Simulation summary

According to DFT-PBEsol, cubic mercury telluride [F-43m] has a unit cell volume (8 atoms) of 276.9 Å³.
At the r²SCAN+D3(BJ) level, Au₂MgSiO₄ [C2/m] shows a unit cell volume (Z = 2) of 178.4 Å³.
According to hybrid DFT (HSE06), GeIrO₄ [Cmmm] has a unit cell volume (Z = 2) of 119.8 Å³.
At the hybrid DFT (HSE06) level, Na₂InRhCl₆ [R3] shows a volume of the conventional unit cell (hexagonal axes) of 785.2 Å³ and a number of atoms in the cell of 30.
At the DFT (r2SCAN) level, Na₃Mo₄O₁₂ [P4/mmm] shows a unit cell volume (Z = 1) of 227.6 Å³ and a volume per atom of 11.98 Å³.
According to hybrid DFT (HSE06), TiTaCu₂ [P2/m] has a cell volume of 59.99 Å³ and a number of atoms in the cell of 4.
According to r²SCAN+rVV10, CsAgPuCl₆ [P-31c] has a unit cell volume (Z = 2) of 628.6 Å³ and a volume per atom of 34.92 Å³.
According to LAK, CoPtPd₂Si₄ [Pm] has a unit-cell volume (8 atoms) of 115.1 Å³.
According to r²SCAN+SOC, SrRh2S6 [P-31m] has a conventional cell volume (Z = 1) of 180.1 Å³.
According to DFT-PBE, cubic barium disilicide has a unit-cell volume of 309.8 Å³ and a number of atoms in the cell of 12.
According to DFT-PBEsol, BaSrCdLaTe₄ [P2/m] has a conventional cell volume of 276.4 Å³ and a number of formula units Z of 1.
At the DFT (LDA) level, ordered AlSe₀.₅S₀.₅ [R3m] shows a cell volume (hexagonal axes) of 267.7 Å³ and a number of atoms in the cell of 12.
At the DFT-PBEsol level, wurtzite indium phosphide [P6₃mc] shows a conventional cell volume of 101.6 Å³, a number of atoms in the cell of 4 and a volume per atom of 25.39 Å³.
According to r²SCAN+D3(BJ), Rb₂LiAsF₆ [Fm-3m] has a unit cell volume of 576.6 Å³ and a number of formula units Z of 4.
At the HSEsol level, barium zirconate (BaZrO₃) [I4/mcm] shows a unit cell volume of 288.0 Å³, a number of atoms in the cell of 20 and a volume per atom of 14.40 Å³.
At the DFT-PBEsol level, MnNi3S4 [P-43m] shows a volume of the unit cell (8 atoms) of 130.2 Å³.
According to rVV10, W₂CrSe₄Te₂ [P3m1] (remark: not the ground state; doubtful) has a volume of the unit cell (9 atoms) of 207.6 Å³.
At the DFT-PBEsol level, ScRuP [P-62m] shows a volume of the unit cell of 131.0 Å³, a number of formula units Z of 3 and a volume per atom of 14.56 Å³.
At the SevenNet-l3i5 (machine-learned potential) level, PtCdPb [P4/nmm] shows a unit cell volume (6 atoms) of 148.6 Å³ and a volume per atom of 24.77 Å³.
According to DFT (r2SCAN), Sc6Te2Se [C2/m] has a cell volume V (18 atoms) of 410.2 Å³ and a volume per atom of 22.79 Å³.
At the BLYP level, BaBiO₂Br [I4mm] shows a unit cell volume (10 atoms) of 260.6 Å³ and a volume per atom of 26.06 Å³.
At the DFT-PBE level, WC-type tantalum nitride shows a unit cell volume of 21.84 Å³ and a number of formula units Z of 1.
According to SCAN, chalcocyanite (copper(II) sulfate) has a volume of the conventional unit cell of 268.3 Å³ and a number of atoms in the cell of 24.
According to PET-MAD-S 1.6 (machine-learned potential), Ag9Cu [Pmmm] has a unit cell volume (Z = 1) of 168.7 Å³ and a volume per atom of 16.87 Å³.